First-principles data

BaGa2O3S (space group Imm2) | r2SCAN | computed electronic band gap Eg in the nonpolar reference state 2.31 eV